When Y2TaTe5 in P312 is calculated with r²SCAN+rVV10 (remark: the magnetic order is undecided), the largest atomic moment is 0.37 μB, the magnetisation is 0.00 T and the lead of parallel spins over the best other order is -3 meV per magnetic atom.